Calculated properties

Task: estimate the r2SCAN meta-GGA result for platinum telluride (Pt2Te) (Pnma).
Answer: volume of the conventional unit cell (Z = 8) 482.2 Å³

Task: estimate the r2SCAN meta-GGA result for Lu3Sc4MgIr8 intermetallic (P4/mmm).
Answer: volume of the conventional unit cell 272.8 Å³ and number of formula units Z 1

Q: What does r²SCAN+rVV10 give for Ba6As2PO (P21/c)?
A: The volume of the conventional unit cell (20 atoms) is 684.4 Å³.

Task: estimate the vdW-DF-C09 result for BaAg2Ga intermetallic (R-3m).
Answer: volume of the conventional unit cell (hexagonal axes) 303.9 Å³ and number of formula units Z 3

Q: What does DFT-LDA give for ordered BiSbSe1.5S0.5Te (R3m)?
A: The volume of the conventional unit cell (hexagonal axes, 60 atoms) is 1658 Å³ and the volume per atom is 27.63 Å³.

Q: What does DFT (PBEsol) give for K3TaTe4 (I-43m)?
A: The volume of the conventional unit cell is 600.2 Å³, the number of formula units Z is 2 and the volume per atom is 37.51 Å³.

Task: estimate the SevenNet-l3i5 (machine-learned potential) result for lithium aluminum tin oxide (LiAlSn2O6) (R3).
Answer: volume of the conventional unit cell (hexagonal axes, Z = 3) 328.0 Å³

Task: estimate the PET-OMAD-S (machine-learned potential) result for Ba3Zn2Sn3Pb intermetallic (Cm).
Answer: volume of the conventional unit cell 576.9 Å³, number of atoms in the cell 18 and volume per atom 32.05 Å³

Q: What does r²SCAN+U give for dysprosium nickel platinum oxide (DyNiPtO4) (P4/mmm)?
A: The volume of the conventional unit cell is 178.1 Å³ and the number of formula units Z is 2.

Task: estimate the SOGGA result for alpha-elemental tin (Fd-3m).
Answer: volume of the conventional unit cell 275.8 Å³ and number of atoms in the cell 8

Q: What does r2SCAN meta-GGA give for Sc5TiZn4 intermetallic (P4/mmm)?
A: The volume of the conventional unit cell is 190.7 Å³ and the number of formula units Z is 1.

Task: estimate the rev-vdW-DF2 result for silicon(IV) sulfide (SiS2) (P42/nmc).
Answer: volume of the conventional unit cell 124.6 Å³ and number of formula units Z 2

Task: estimate the r2SCAN meta-GGA result for HfTaW2 intermetallic (R3m).
Answer: volume of the conventional unit cell (hexagonal axes, 36 atoms) 659.9 Å³

Task: estimate the PET-MAD-S 1.6 (machine-learned potential) result for tin lead silicide (Sn2PbSi) (P3m1).
Answer: volume of the conventional unit cell 262.5 Å³, number of atoms in the cell 8 and volume per atom 32.81 Å³

Task: estimate the DFT (PBEsol) result for tantalum niobium nitride (Ta3Nb2N5) (P-6m2).
Answer: volume of the conventional unit cell 106.4 Å³ and number of formula units Z 1

Q: What does rVV10 give for dhcp lanthanum metal (P63/mmc)?
A: The volume of the conventional unit cell (4 atoms) is 151.4 Å³.

Task: estimate the r2SCAN meta-GGA result for Mn2Fe3Al4 intermetallic (P-3m1).
Answer: volume of the conventional unit cell 117.5 Å³, number of formula units Z 1 and volume per atom 13.06 Å³

Q: What does MACE-MPA-0 (machine-learned potential) give for MgCdZn2Se2S2 (Cm)?
A: The volume of the conventional unit cell is 775.4 Å³, the number of formula units Z is 4 and the volume per atom is 24.23 Å³.

Task: estimate the r2SCAN meta-GGA result for Zr3O2 (Cmc21).
Answer: volume of the conventional unit cell 887.4 Å³ and number of formula units Z 12

Q: What does GFN1-xTB (tight binding) give for Cu7Al intermetallic (P2/m) (remark: doubtful: it relaxed to a cell whose proportions differ from the given one's by over 8%)?
A: The volume of the conventional unit cell (Z = 1) is 117.0 Å³.

Task: estimate the HSE06 hybrid DFT result for MgZnSiGeP4 (I-4).
Answer: volume of the conventional unit cell 327.5 Å³, number of formula units Z 2 and volume per atom 20.47 Å³

Q: What does r2SCAN meta-GGA give for lithium zirconium nitride (Li3ZrN2) (R-3m)?
A: The volume of the conventional unit cell (hexagonal axes) is 401.8 Å³ and the number of atoms in the cell is 36.

Q: What does rSCAN give for InSH (P-6m2)?
A: The volume of the conventional unit cell is 43.34 Å³, the number of formula units Z is 1 and the volume per atom is 14.45 Å³.

Task: estimate the HSE06 hybrid DFT result for ordered Na1.5Li0.5SO4 (P-4).
Answer: volume of the conventional unit cell (14 atoms) 209.7 Å³ and volume per atom 14.98 Å³

Q: What does r2SCAN meta-GGA give for BaLaIn2 intermetallic (Pmma)?
A: The volume of the conventional unit cell is 271.4 Å³ and the number of atoms in the cell is 8.

Q: What does r2SCAN meta-GGA give for TmCuMo2O8 (C2/c)?
A: The volume of the conventional unit cell is 542.4 Å³, the number of atoms in the cell is 48 and the volume per atom is 11.30 Å³.

Task: estimate the r2SCAN meta-GGA result for KCuRu2O8 (R-3).
Answer: volume of the conventional unit cell (hexagonal axes) 515.9 Å³ and number of atoms in the cell 36

Q: What does r2SCAN meta-GGA give for Ca6SiO8 (Fm-3m)?
A: The volume of the conventional unit cell (60 atoms) is 810.6 Å³.

Q: What does r²SCAN+rVV10 give for BaAl2Ge2 (Pnma)?
A: The volume of the conventional unit cell (Z = 4) is 476.8 Å³ and the volume per atom is 23.84 Å³.

Q: What does PET-OMAD-S (machine-learned potential) give for hafnium titanium silicide (HfTi3Si4) (Pmmn)?
A: The volume of the conventional unit cell is 241.9 Å³, the number of formula units Z is 2 and the volume per atom is 15.12 Å³.

Q: What does DFT (PBEsol) give for GST-124 (GeSb2Te4) (I-4m2)?
A: The volume of the conventional unit cell (Z = 2) is 446.7 Å³ and the volume per atom is 31.91 Å³.

Q: What does r2SCAN meta-GGA give for hafnium zirconium oxide (Hf3ZrO8) (P-4m2)?
A: The volume of the conventional unit cell is 132.3 Å³ and the number of formula units Z is 1.